formula & symmetry & system & functional & remark & result \\
\hline
Zr6FeSb2 & P-62m & - & r2SCAN & - & enthalpy of formation -0.53 eV atom⁻¹ \\
AuCuGe & P4/nmm & - & r2SCAN & - & electron occupation of the 3d subshell per copper atom 9.7; centroid of the occupied Cu 3d PDOS (E_F = 0) -3.17 eV; electron occupation of the 5d subshell per gold atom 9.6; centroid of the occupied Au 5d PDOS (E_F = 0) -5.04 eV; electron occupation of the 4s subshell per germanium atom 1.7; centroid of the occupied Ge 4s PDOS (E_F = 0) -8.47 eV \\
CoPuC₂ & Amm2 & - & r2SCAN & - & magnetic moment per atom 0.00 μB per atom \\
CaVSeO6 & P-31c & - & r2SCAN & - & closest Se–O contact distance 1.81 Å; closest V–O contact distance 1.91 Å; closest Ca–O contact distance 2.40 Å \\
thallium pentaphosphide & Pmc2₁ & conduction electrons & HSE06 + spin-orbit coupling & - & maximum S²σ/τ at 300 K 8.2 ×10¹⁰ W/(m K² s); maximum S²σ/τ at 600 K 19 ×10¹⁰ W/(m K² s); maximum S²σ/τ at 900 K 26 ×10¹⁰ W/(m K² s) \\
Zn2Y (Fe₆ZnBaO₁₁) & - & - & r2SCAN+U & - & magnitude of the Zn quadrupole coupling constant 4.50 MHz; highest Zn NQR frequency 1.35 MHz \\
ScLi₂IO₆ & R3 & Mg dopant on a Sc site & r2SCAN with HSE06 band edges & further charges may be stable & charge-state transition level (0/-1) referenced to the VBM 1.36 eV; charge-state transition level (0/-1) under the CBM 3.31 eV \\
a-Si₀.₅₉Mg₀.₄₁O₀.₈₆N₀.₄₉ & - & - & r2SCAN+rVV10 & a learned potential made the glass & density 2.876 g/cc; elastic modulus 144.026 GPa; average coordination number of the cations 4.319; average bond length 1.858 Å; energy of formation ΔE_f -2.286 eV atom⁻¹ \\
Zr₄N₃ (31-1) surface & C2/m & top layer Zr₄N₃, then Zr₄N₃ & r2SCAN & - & direction-averaged surface stress (tensile positive) 3.8 N/m \\
KTl2CeOF5 & I4mm & - & r2SCAN & - & distance to the convex hull 116 meV atom⁻¹; atomisation energy per atom 4.46 eV atom⁻¹; density 5.54 g/cc; formation enthalpy with spin-orbit coupling -2.799 eV atom⁻¹ \\
Sm₃Pm₅N₈ & R-3m & - & HSE06 & 4f levels left out & theoretical E_g (direct) 0.63 eV \\
Ca2Co2Rh3B4 & Fmmm & - & r2SCAN & - & electron occupation of the 3d subshell per cobalt atom 7.9; centroid of the occupied Co 3d PDOS (E_F = 0) -2.19 eV; electron occupation of the 4d subshell per rhodium atom 8.3; centroid of the occupied Rh 4d PDOS (E_F = 0) -2.92 eV; electron occupation of the 2p subshell per boron atom 2.6; centroid of the occupied B 2p PDOS (E_F = 0) -3.60 eV \\
RbIrS2 & R-3m & - & PET-MAD-S 1.6 (machine-learned potential) & - & G_H 41.93 GPa; isotropic Young's modulus in the Voigt–Reuss–Hill (VRH) scheme 105.7 GPa; C11 163.8 GPa; C12 48.18 GPa; C13 43.65 GPa; C33 91.30 GPa \\
InCd₂Ba₆ & Fmmm & - & LDA & - & modulus of rigidity 11 GPa; Young's modulus E 27 GPa \\
SnCrZnSe₄ & Imma & 119Sn Mössbauer spectrum & r2SCAN & - & Sn isomer shift δ (vs. CaSnO₃ or SnO₂) 2.39 mm/s; QS(Sn) 0.14 mm/s; tin electric field gradient (V_zz) -1.74 ×10²¹ V/m²; electric field gradient asymmetry η at the tin nucleus 0.10 \\
BiGa₄Sb₂Te & I-42m & - & r2SCAN+rVV10 & - & enthalpy of formation -0.09 eV atom⁻¹ \\
Ge(111) with a HfRu overlayer & - & - & r2SCAN with HSE06 band edges & this method failed its lab check & barrier height Φ_Bn 0.51 eV; barrier height Φ_Bp 0.14 eV \\
Bi₂Mg₂Sr & C2/m & - & r2SCAN+rVV10 & - & distance to the convex hull 89 meV atom⁻¹; atomisation energy per atom 2.80 eV atom⁻¹; density 5.85 g/cc; formation enthalpy with spin-orbit coupling -0.637 eV atom⁻¹ \\
ordered Mg₀.₅Cd₀.₅SiSb₀.₅P₁.₅ & P1 & - & r2SCAN & - & density 3.674 g/cc; mean NN distance 2.368 Å; unit cell dimension a 5.810 Å; b lattice parameter 5.936 Å; lattice parameter c 6.687 Å; mean separation ⟨d⟩ between phosphorus and its 4 closest neighbors 2.424 Å \\
In₄Sr₉ & I4/m & - & r2SCAN & - & closest Sr–In contact distance 3.39 Å \\
MgPt5P & P4/mmm & (001) surface, ending in half a plane of P over 2 Pt & r2SCAN & - & vacuum work function 5.38 eV \\
Mn₅Ge₃B & P6₃/mcm & - & r2SCAN & - & magnetic moment per atom 1.47 μB per atom \\
HgCs₃Cl₅ (010) surface & Pnma & top layer Cs, then Cl & r2SCAN+rVV10 & - & vertical relaxation of surface cesium (negative towards the centre of the slab) -0.30 Å \\
C₁₁H₁₃ClN₂O₂ & P2₁ & F dopant on an O site, Wyckoff 2a, (x, y, z) = (0.41, 0.21, 0.93), μ_i fixed by the compound's decomposition products & r2SCAN+rVV10 with HSE06 band edges & - & defect formation enthalpy with the Fermi energy at midgap 2.73 eV \\